Simulation summary

| formula | symmetry | case | theory | remark | result |
|---|---|---|---|---|---|
| BaAg2S2 | P-3m1 | S vacancy, in the growth that favours it most | r2SCAN with HSE06 band edges | further charges may be stable | formation energy with Fermi level at valence band top (charge +2) 0.34 eV; formation energy with Fermi level at valence band top (charge +1) 1.63 eV; formation energy with Fermi level at valence band top (charge 0) 2.32 eV |
| Tm2Co7B3 | P6/mmm | - | r2SCAN | - | volume 11.3 Å³/atom |
| Sr3CaSb2 | Immm | - | r2SCAN+rVV10 | - | bulk over shear modulus 1.29; longitudinal sound speed 3.94 km/s; transverse sound speed 2.43 km/s; mean sound speed 2.68 km/s; Debye temperature 243 K; minimum lattice thermal conductivity 0.45 W/(m K) |
| Ir3InGa2 | P4/mmm | - | r2SCAN | - | interband ε2 (0.5 eV) 36; interband ε2 (0.75 eV) 22; interband ε2 (1 eV) 16; interband ε2 (1.25 eV) 13; interband ε2 (1.5 eV) 14; interband ε2 (2 eV) 15 |
| Tl2CaInBr5 | Cmc21 | - | r2SCAN+rVV10 | - | electrons per atom (filled shells, Br 4p) 5.5; band centre from the valence band top (filled shells, Br 4p) -2.32 eV |
| α-quartz germania | P3<sub>1</sub>21 | Al<sub>Ge</sub>-Si<sub>Ge</sub> | r2SCAN | - | transition level above valence band (+1/0) -0.07 eV; transition level above valence band (0/-1) 0.87 eV |
| B1 yttrium mononitride | - | - | r2SCAN's bands fitted to HSE06's (with spin-orbit coupling) | - | band gap of the bands used, in HSE06 with spin-orbit coupling 1.07 eV |
| HoBiS<sub>3</sub> | Pnma | - | r2SCAN+rVV10 | - | shear modulus 31 GPa; Young's modulus 77 GPa |
| La<sub>8</sub>Rh<sub>3</sub>Ir | Cm | 193Ir Mössbauer spectrum | r2SCAN | - | isomer shift against Ir metal (Ir) 3.22 mm/s |
| Ti<sub>2</sub>MnIr<sub>2</sub>AuGa<sub>2</sub> | Pmm2 | - | r2SCAN | - | field gradient Vzz (Mn) 0.93 ×10²¹ V/m²; quadrupole coupling size (Mn) 7.43 MHz; highest NQR line (Mn) 2.22 MHz |
| Cs<sub>3</sub>Pm<sub>3</sub>PaS<sub>8</sub> | R-3m | - | r2SCAN+rVV10 | - | mean Bader charge (Cs) 0.81 e; mean Bader charge (Pm) 1.96 e; mean Bader charge (Pa) 2.24 e; mean Bader charge (S) -1.32 e |
| RbNaCd<sub>3</sub>O<sub>4</sub> | Cm | - | r2SCAN | - | volume 17.0 Å³/atom |